tetragonal KNi4Ge3 (P4/mmm) by r²SCAN => bulk modulus K 60 GPa
hexagonal La(OH)3 (P63/m) by r²SCAN => bulk modulus K 64 GPa